Simulation summary

We ran r2SCAN on Sn2Si2Ge [No. 160] and found that its volume of the unit cell (hexagonal axes) is 788.9 Å³ and its number of formula units Z is 6. We ran r2SCAN+D3(BJ)-ATM on LaSiGeTaO8 [No. 119] and found that its cell volume is 291.0 Å³ and its number of atoms in the cell is 24. We ran r2SCAN on Co2Sb2TeS [No. 4] and found that its unit cell volume is 229.0 Å³ and its number of formula units Z is 2. When K4IrO5 [No. 5] is calculated with r2SCAN, the cell volume is 362.6 Å³ and the number of atoms in the cell is 20.